Simulation summary

## Pt12Si5 (I4/m)
r2SCAN results
energy above hull: 122 meV/atom
cohesive energy: 5.96 eV/atom
states at Fermi level: 0.35 per eV per atom
unenhanced Sommerfeld coefficient: 14.3 mJ/(mol K²)
density: 16.42 g/cm³
formation energy with spin-orbit coupling: -0.538 eV/atom
measured: density 16.11 g/cm³ (β, Ni12P5 type)

## CrTiN2 (R-3m)
r2SCAN results
energy above hull: 29 meV/atom
cohesive energy: 5.81 eV/atom
states at Fermi level: 0.25 per eV per atom
unenhanced Sommerfeld coefficient: 2.40 mJ/(mol K²)
density: 5.79 g/cm³

## FeNi4Rh (Amm2)
r2SCAN results
energy above hull: 30 meV/atom
cohesive energy: 4.85 eV/atom
states at Fermi level: 0.66 per eV per atom
unenhanced Sommerfeld coefficient: 9.30 mJ/(mol K²)
density: 9.56 g/cm³

## NbRhPd2 (P4/mmm)
r2SCAN results
energy above hull: 44 meV/atom
cohesive energy: 5.46 eV/atom
states at Fermi level: 0.28 per eV per atom
unenhanced Sommerfeld coefficient: 2.68 mJ/(mol K²)
density: 11.31 g/cm³

## LaAgAu2 (Pmmn)
r2SCAN results
energy above hull: 31 meV/atom
cohesive energy: 4.04 eV/atom
states at Fermi level: 0.42 per eV per atom
unenhanced Sommerfeld coefficient: 4.00 mJ/(mol K²)
density: 11.7 g/cm³
formation energy with spin-orbit coupling: -0.627 eV/atom

## Sr2La4As3O2 (I4/mmm)
r²SCAN+rVV10 results
energy above hull: 48 meV/atom
cohesive energy: 5.33 eV/atom
states at Fermi level: 0.21 per eV per atom
unenhanced Sommerfeld coefficient: 5.4 mJ/(mol K²)
density: 5.75 g/cm³

## FePtCu (Imm2)
r2SCAN results
energy above hull: 24 meV/atom
cohesive energy: 4.96 eV/atom
states at Fermi level: 0.48 per eV per atom
unenhanced Sommerfeld coefficient: 3.42 mJ/(mol K²)
density: 13.24 g/cm³
formation energy with spin-orbit coupling: -0.198 eV/atom

## ZrCoNiAl (F-43m)
r2SCAN results
energy above hull: 1 meV/atom
cohesive energy: 5.24 eV/atom
states at Fermi level: 0.18 per eV per atom
unenhanced Sommerfeld coefficient: 1.68 mJ/(mol K²)
density: 6.89 g/cm³